First-principles data

Crystal; Space group; Method; n(Cd 4d) per atom summed over filled states; Cd 4d-band center vs. VBM (occupied states) [eV]; n(P 3p) per atom summed over filled states; P 3p-band center vs. VBM (occupied states) [eV]; n(O 2p) per atom summed over filled states; O 2p-band center vs. VBM (occupied states) [eV]
Li2CdP4O12; Pnma; r2SCAN meta-GGA; 10; -5.28; 1.1; -5.56; 5.1; -2.74